Within DFT (r2SCAN), NiPt₄Sb₃Sr₂ [P-4m2, tetragonal] is found to have a Fermi-level density of states g(EF) in the presence of SOC of 0.53 per eV per atom.
Within DFT (r2SCAN), Y2Rh3IrGe4 [P-4m2] is found to have a Fermi-level density of states g(EF) in the presence of SOC of 0.45 per eV per atom.
Within DFT (r2SCAN), IrMg₄Sn [P-1, triclinic] is found to have a Fermi-level density of states g(EF) in the presence of SOC of 0.32 per eV per atom.
Within DFT (r2SCAN), Nb₂Pt₃Rh₃ [Pmmm, orthorhombic] is found to have a Fermi-level density of states g(EF) in the presence of SOC of 0.52 per eV per atom and a cohesive energy including spin-orbit coupling of 6.15 eV per atom.
Ir₂La₃Si₄ [C2/m, monoclinic] was studied in DFT (r2SCAN), where its Fermi-level density of states g(EF) in the presence of SOC equals 0.60 per eV per atom and its cohesive energy including spin-orbit coupling equals 5.74 eV per atom.
Y2CoIrSi4 [Amm2] was studied in DFT (r2SCAN), where its Fermi-level density of states g(EF) in the presence of SOC equals 0.41 per eV per atom and its cohesive energy including spin-orbit coupling equals 5.59 eV per atom.
Within DFT (r2SCAN), Au₂HoIn [Fm-3m, cubic] is found to have a Fermi-level density of states g(EF) in the presence of SOC of 0.37 per eV per atom.
Within DFT (r2SCAN), AlPtTi [P6₃/mmc, hexagonal] is found to have a Fermi-level density of states g(EF) in the presence of SOC of 0.48 per eV per atom and a cohesive energy including spin-orbit coupling of 5.44 eV per atom.
Pd3Pt2Cu3 [Immm] was studied in DFT (r2SCAN), where its Fermi-level density of states g(EF) in the presence of SOC equals 0.65 per eV per atom.
Within DFT (r2SCAN), LaZrIr [P4/nmm] is found to have a Fermi-level density of states g(EF) in the presence of SOC of 1.10 per eV per atom and a cohesive energy including spin-orbit coupling of 6.03 eV per atom.
Within DFT (r2SCAN), Au₂ScSr [P4/mmm, tetragonal] is found to have a Fermi-level density of states g(EF) in the presence of SOC of 0.72 per eV per atom.
Sc2Rh3Ir3 [Pmmm] was studied in DFT (r2SCAN), where its Fermi-level density of states g(EF) in the presence of SOC equals 1.00 per eV per atom and its cohesive energy including spin-orbit coupling equals 6.02 eV per atom.
Within DFT (r2SCAN), Ga₂Ti₈W [C2/m, monoclinic] is found to have a Fermi-level density of states g(EF) in the presence of SOC of 0.85 per eV per atom.
Within DFT (r2SCAN), MnTaTi₄ [C2/m, monoclinic] is found to have a Fermi-level density of states g(EF) in the presence of SOC of 0.72 per eV per atom and a cohesive energy including spin-orbit coupling of 4.90 eV per atom.
AgMoPt₆ [P4/mmm, tetragonal] was studied in DFT (r2SCAN), where its Fermi-level density of states g(EF) in the presence of SOC equals 0.75 per eV per atom.
HfMn₄W [F-43m, cubic] was studied in DFT (r2SCAN), where its Fermi-level density of states g(EF) in the presence of SOC equals 0.77 per eV per atom and its cohesive energy including spin-orbit coupling equals 4.40 eV per atom.
Within DFT (r2SCAN), ScRh3Sb2 [C2/m] is found to have a Fermi-level density of states g(EF) in the presence of SOC of 0.46 per eV per atom.
Within r2SCAN+rVV10, neptunium diantimonide [Cmce, orthorhombic] is found to have a Fermi-level density of states g(EF) in the presence of SOC of 0.32 per eV per atom.
Within DFT (r2SCAN), AgSSbSe [P4/mmm, tetragonal] is found to have a Fermi-level density of states g(EF) in the presence of SOC of 0.20 per eV per atom.
Within r2SCAN+rVV10, In₃Te₂ [R-3m, rhombohedral] is found to have a Fermi-level density of states g(EF) in the presence of SOC of 0.33 per eV per atom.
Ag₃HfZr [P4/nmm, tetragonal] was studied in DFT (r2SCAN), where its Fermi-level density of states g(EF) in the presence of SOC equals 0.29 per eV per atom.
Hf₂In₃Zr₃ [Immm, orthorhombic] was studied in DFT (r2SCAN), where its Fermi-level density of states g(EF) in the presence of SOC equals 0.71 per eV per atom.
Y8AsP3Te4 [R-3m] was studied in r2SCAN+rVV10, where its Fermi-level density of states g(EF) in the presence of SOC equals 0.39 per eV per atom.
Within r2SCAN+rVV10, RbMnThS3 [Cmcm] is found to have a Fermi-level density of states g(EF) in the presence of SOC of 0.20 per eV per atom.